First-principles data

Task: estimate the r2SCAN result for the (011) facet of ScTiCo2Si2 [P21/c, monoclinic] (remark: on (011), next to Co, Sc, Si and Ti).
Answer: adsorption energy ΔE_ads of N2 dissociated into neighboring fragments, calculated with r2SCAN -1.38 eV